YTiN2 in C2/m
functional: vdW-DF3-opt1
cell volume V (Z = 2): 92.48 Å³

Rb₂SrTaO₃N in Pc
functional: r²SCAN+rVV10
cell volume (16 atoms): 269.4 Å³

BaCoS₂O₈ in C2/m
functional: PET-OMat-S (machine-learned potential)
unit cell volume: 351.5 Å³
number of atoms in the cell: 24

Ge₂Si₃C₇ in Amm2
functional: rev-vdW-DF2
unit-cell volume: 321.1 Å³
number of atoms in the cell: 24
volume per atom: 13.38 Å³